Within r2SCAN meta-GGA, ScMn4As2 [P42/mnm] is found to have an energy above the convex hull of 105 meV/atom, an atomization energy per atom of 3.75 eV/atom, a DOS at EF of 0.48 per eV per atom, a Sommerfeld constant without mass enhancement of 7.91 mJ/(mol K²) and a density ρ of 6.37 g/cc.

monoclinic MoCa₃O₆ [No. 14] was studied in r2SCAN meta-GGA, where its phonon contribution to the entropy (T = 50 K) equals 11 J/(mol K), its phonon contribution to the entropy (T = 100 K) equals 48 J/(mol K), its phonon contribution to the entropy (T = 200 K) equals 131 J/(mol K), its phonon contribution to the entropy (T = 298 K) equals 203 J/(mol K), its phonon contribution to the entropy (T = 600 K) equals 355 J/(mol K) and its phonon contribution to the entropy (T = 1000 K) equals 477 J/(mol K).

Within r2SCAN meta-GGA, hexagonal GaRuU [No. 189] is found to have a phonon contribution to the entropy (T = 50 K) of 19.5 J/(mol K), a phonon contribution to the entropy (T = 100 K) of 51.6 J/(mol K), a phonon contribution to the entropy (T = 200 K) of 96.3 J/(mol K), a phonon contribution to the entropy (T = 298 K) of 124.8 J/(mol K), a phonon contribution to the entropy (T = 600 K) of 176.1 J/(mol K) and a phonon contribution to the entropy (T = 1000 K) of 214.2 J/(mol K).

Within r2SCAN meta-GGA, CaZnGe [P-6m2] is found to have an energy above the convex hull of 19 meV/atom, an atomization energy per atom of 3.08 eV/atom, a DOS at EF of 0.27 per eV per atom, a Sommerfeld constant without mass enhancement of 1.95 mJ/(mol K²) and a density ρ of 4.52 g/cc.

orthorhombic GaIrYCa [No. 38] was studied in r2SCAN meta-GGA, where its energy above the convex hull equals 70 meV/atom, its atomization energy per atom equals 4.71 eV/atom, its DOS at EF equals 0.64 per eV per atom, its Sommerfeld constant without mass enhancement equals 6.00 mJ/(mol K²), its density ρ equals 6.99 g/cc and its formation energy with SOC equals -0.659 eV/atom.

Within r2SCAN meta-GGA, monoclinic TaScCa₂O₆ [No. 11] is found to have a heat capacity at constant volume (50 K) of 25 J/(mol K), a heat capacity at constant volume (100 K) of 80 J/(mol K), a heat capacity at constant volume (200 K) of 158 J/(mol K), a heat capacity at constant volume (298 K) of 196 J/(mol K), a heat capacity at constant volume (600 K) of 233 J/(mol K) and a heat capacity at constant volume (1000 K) of 243 J/(mol K).

Within r2SCAN+rVV10, orthorhombic Sn₄Sb₃Te [No. 65] is found to have an energy above the convex hull of 17 meV/atom, an atomization energy per atom of 3.16 eV/atom, a DOS at EF of 0.41 per eV per atom, a Sommerfeld constant without mass enhancement of 7.68 mJ/(mol K²), a density ρ of 6.92 g/cc and a formation energy with SOC of -0.060 eV/atom.

Within PBEsol+DMFT, rhombohedral Mo₃NbTa₂ [No. 166] is found to have a γel of 9.906 mJ/(mol K²).

Measurements on unstrained Pt0.5Ni0.5 (alloy, disordered fcc, Fm-3m) find a Sommerfeld coefficient of 12.81 mJ/(mol K²) (polycrystal, disordered, low-temperature specific heat). L10 NiPt [P4/mmm] (-1.2% biaxial strain in the (100) plane) was studied in PBEsol+DMFT, where its γel equals 13.656 mJ/(mol K²).

Within r2SCAN meta-GGA, tetragonal ordered CaIn₀.₅Al₀.₅ [No. 123] is found to have an energy above the convex hull of 72 meV/atom, an atomization energy per atom of 2.93 eV/atom, a DOS at EF of 0.47 per eV per atom, a Sommerfeld constant without mass enhancement of 2.20 mJ/(mol K²) and a density ρ of 3.42 g/cc.

V5FeNi2 [P-4m2] (double counting: fixed, bands: pbesol, kelvin: 600) was studied in PBEsol+DMFT at 600 K with a fixed double counting, where its relative DMFT spectral weight of the magnetic ions at the poorer gap edge (taken as 0 for no gap or a gap set by a wide band) equals 0.00 % and its electronic heat capacity coefficient by DMFT equals 48 mJ/(mol K²).

Sr2CuCoSi2 [P-4m2] was studied in PBEsol+DMFT, where its γel equals 14.040 mJ/(mol K²).

Within r2SCAN meta-GGA, hexagonal GaZnY [No. 186] is found to have an energy above the convex hull of 0.0 meV/atom, an atomization energy per atom of 3.49 eV/atom, a DOS at EF of 0.12 per eV per atom, a Sommerfeld constant without mass enhancement of 0.87 mJ/(mol K²) and a density ρ of 6.22 g/cc.

AuIn2 with Sn on 3 of 14 In sites was studied in r2SCAN meta-GGA, where its volumetric change from elements to compound equals 1.94 %, its formation enthalpy ΔHf equals -0.280 eV/atom and its decomposition energy (compound minus competing phases) equals 0.0017 eV/atom.

Within r2SCAN meta-GGA, trigonal AlGa₂Pd₂ [No. 164] is found to have a phonon contribution to the entropy (T = 50 K) of 16.5 J/(mol K), a phonon contribution to the entropy (T = 100 K) of 58.0 J/(mol K), a phonon contribution to the entropy (T = 200 K) of 125.5 J/(mol K), a phonon contribution to the entropy (T = 298 K) of 171.0 J/(mol K), a phonon contribution to the entropy (T = 600 K) of 255.5 J/(mol K) and a phonon contribution to the entropy (T = 1000 K) of 318.5 J/(mol K).

Experiment gives Ni5Th (P6/mmm) a band gap of 0 eV (Haucke compound, a metal, no gap) and a Sommerfeld coefficient of 38.28 mJ/(mol K²) (Haucke compound, polycrystal, low-temperature calorimetry). Within PBEsol+DMFT at 600 K with a fixed double counting, paramagnetic, CaCu5-type Ni₅Th is found to have a charge gap of the paramagnetic DMFT solution of 0.0 eV, a DMFT mass enhancement of 1.54, a Sommerfeld parameter γ per f.u. in dynamical mean-field theory (DMFT) of 34.9 mJ/(mol K²), a maximum instantaneous local moment along a single axis (DMFT) of 1.04 Bohr magnetons and a largest dynamically screened local magnetic moment along a single axis in the paramagnetic phase (DMFT) of 0.14 Bohr magnetons.

tetragonal AuRh₂Mg₂Sc₅ [No. 127] was studied in r2SCAN meta-GGA, where its energy above the convex hull equals 62 meV/atom, its atomization energy per atom equals 4.38 eV/atom, its DOS at EF equals 0.89 per eV per atom, its Sommerfeld constant without mass enhancement equals 20.9 mJ/(mol K²), its density ρ equals 5.37 g/cc and its formation energy with SOC equals -0.600 eV/atom.

Within r2SCAN+rVV10, a-Si$_{0.49}$Al$_{0.26}$B$_{0.25}$O$_{1.745}$ (remark: a learned potential made the glass) is found to have a S_vib at T = 300 K of 1.67 k_B per atom and a zero point energy EZP of 107 meV/atom.

tetragonal Ag₄PdMg₅ [No. 123] was studied in r2SCAN meta-GGA, where its energy above the convex hull equals 1 meV/atom, its atomization energy per atom equals 2.73 eV/atom, its DOS at EF equals 0.30 per eV per atom, its Sommerfeld constant without mass enhancement equals 7.2 mJ/(mol K²) and its density ρ equals 6.23 g/cc.

Within r2SCAN meta-GGA, tetragonal In₆ZrLa [No. 123] is found to have an energy above the convex hull of 22 meV/atom, an atomization energy per atom of 3.45 eV/atom, a DOS at EF of 0.36 per eV per atom, a Sommerfeld constant without mass enhancement of 6.88 mJ/(mol K²) and a density ρ of 7.74 g/cc.

melt-quenched amorphous W₀.₅₂Hf₀.₀₈B₀.₄ was studied in r2SCAN meta-GGA (remark: a learned potential made the glass), where its S_vib at T = 300 K equals 3.08 k_B per atom and its zero point energy EZP equals 57.2 meV/atom.

cubic trinickel silicide (Ni₃Si) [No. 225] was studied in PBEsol+DMFT, where its γel equals 7.656 mJ/(mol K²).

Within r2SCAN meta-GGA, rhombohedral Ti₆CBi [No. 166] is found to have an energy above the convex hull of 54 meV/atom, an atomization energy per atom of 5.07 eV/atom, a DOS at EF of 0.47 per eV per atom, a Sommerfeld constant without mass enhancement of 8.80 mJ/(mol K²), a density ρ of 6.28 g/cc and a formation energy with SOC of -0.308 eV/atom.

Within r2SCAN meta-GGA, Sc2Pt6Al15 [Cmcm] is found to have an energy above the convex hull of 0.0 meV/atom, an atomization energy per atom of 5.13 eV/atom, a DOS at EF of 0.30 per eV per atom, a Sommerfeld constant without mass enhancement of 16.3 mJ/(mol K²), a density ρ of 7.24 g/cc and a formation energy with SOC of -0.957 eV/atom.